When Zr2Hf2CN3 (P3m1) (at 4.5 GPa) is calculated with DFT-r2SCAN, the V/N is 11.8 Å³ per atom.